Simulation summary

At the DFT-r2SCAN level, Pt2Al (Pnma) shows a shear modulus μ of 65 GPa and an elastic modulus of 177 GPa.